Compound & Theory & Remark & Theoretical band gap excluding tail states [eV] \\
\hline
amorphous arsenic-antimony-selenium (39 at.% As, 6 at.% Sb and 55 at.% Se) & HSE06 & a learned potential made the glass & 2.09 \\